Computed values

SmAgUO5 (P21/c) by DFT-r2SCAN → unit cell volume (Z = 4) 478.4 Å³
HfTi7B4N4 (Cm, #8) by DFT-PBEsol → unit cell volume 326.1 Å³, number of formula units Z 2
hafnium tungsten titanium silicide (Hf2W3Ti3Si8) (Pmm2, #25) by PET-MAD-S 1.6 (machine-learned potential) (remark: doubtful: it relaxed to a cell whose proportions differ from the given one's by over 8%) → unit cell volume 248.4 Å³, number of atoms in the cell 16
zirconium vanadium cobalt hydride (Zr2VCoH6) (Amm2, #38) by MACE-MPA-0 (machine-learned potential) → unit cell volume 166.7 Å³, number of formula units Z 2, volume per atom 8.336 Å³
Sc2CN (R-3m, #166) by DFT-r2SCAN → unit cell volume (hexagonal axes, Z = 3) 146.0 Å³
intermetallic Ti5Ru3 (Im-3m, #229) by DFT-PBEsol → unit cell volume (16 atoms) 232.1 Å³
intermetallic MgCoNi (Imma, #74) by revTPSS → unit cell volume (12 atoms) 154.8 Å³, volume per atom 12.90 Å³
Hf4NbTa5Si6 (P3) by DFT-PBEsol → unit cell volume 267.0 Å³, number of formula units Z 1, volume per atom 16.69 Å³
bismuth telluride (Bi2Te3) (R-3m, #166) by SevenNet-l3i5+D3(BJ) (machine-learned potential) → unit cell volume (hexagonal axes) 503.3 Å³, number of formula units Z 3
CuSe2 (P63/mmc) by SCAN+rVV10 → unit cell volume 122.2 Å³, number of atoms in the cell 6
α-LiAlO2 by DFT-r2SCAN → unit cell volume (hexagonal axes, 12 atoms) 95.93 Å³, volume per atom 7.994 Å³
Li2CdSiO4 (Pmn21, #31) by DFT-PBEsol → unit cell volume 175.3 Å³, number of formula units Z 2, volume per atom 10.96 Å³